Simulation summary

| crystal | space group | method | result | expt. |
|---|---|---|---|---|
| gamma-Si3N4 | - | HSE | high-frequency dielectric constant 4.85; refractive index n 2.20; optical anisotropy Δn 0.000; normal-incidence reflectance below the band gap 0.141; electronic polarizability 7.75 Å³ per formula unit | Si3N4 (amorphous): electronic permittivity = 3.8; Si3N4 (amorphous, noncrystalline): refractive index = 1.998 (at 1240 nm) |
| orthorhombic Ga2Y3Ca | Pmc21 | r²SCAN | atomic volume 26.1 A^3/atom | - |